r2SCAN+rVV10 shifted to the HSE06 gap gives FeRbSe3Zr (space group P2_1/m) a calculated E_onset − E_g of 0.01 eV, a direct absorption edge (α = 10 μm⁻¹) of 1.99 eV, a direct absorption coefficient at 589 nm of 15 per μm and a maximum theoretical PV efficiency for a 0.5-micrometer-thick absorber (direct absorption only) of 27.8 %.
r2SCAN shifted to the HSE06 gap gives AlMoO6Sb (space group P-31c) a calculated E_onset − E_g of 0.08 eV, a direct absorption edge (α = 10 μm⁻¹) of 3.35 eV, a direct absorption coefficient at 589 nm of 2.5 per μm and a maximum theoretical PV efficiency for a 0.5-micrometer-thick absorber (direct absorption only) of 17.0 %.
r2SCAN+rVV10 shifted to the HSE06 gap predicts that Ba3I2Si (space group Fddd) has a calculated E_onset − E_g of 0.14 eV, a direct absorption edge (α = 10 μm⁻¹) of 1.23 eV, a direct absorption coefficient at 589 nm of 19 per μm and a maximum theoretical PV efficiency for a 0.5-micrometer-thick absorber (direct absorption only) of 17.0 %.
r2SCAN shifted to the HSE06 gap predicts that MnSe5Zn4 (space group P3m1) has a calculated E_onset − E_g of 0.41 eV, a direct absorption edge (α = 10 μm⁻¹) of 3.61 eV, a direct absorption coefficient at 589 nm of 0.00 per μm and a maximum theoretical PV efficiency for a 0.5-micrometer-thick absorber (direct absorption only) of 8.2 %.